crystal, space group, system, functional, "phonon-limited resistivity at 77 K from the Ziman formula (r2SCAN, including any spin-orbit correction) [μΩ cm]"
MoNTa, "P4/nmm, no. 129", spin-orbit: if heavy, "the Boltzmann equation for a metal (r2SCAN, scaled by Ziman's formula, with PBEsol's spin-orbit correction)", 1.77
BeHfTe, "Cmcm, no. 63", -, "the Boltzmann equation for a metal (r2SCAN, scaled by Ziman's formula, with PBEsol's spin-orbit correction)", 5.30
SbSc5Te5, "C2/m, no. 12", -, "the Boltzmann equation for a metal (r2SCAN, scaled by Ziman's formula, with PBEsol's spin-orbit correction)", 5.47
N4Nb3Re2, "P63/mmc, no. 194", spin-orbit: if heavy, "the Boltzmann equation for a metal (r2SCAN, scaled by Ziman's formula, with PBEsol's spin-orbit correction)", 3.93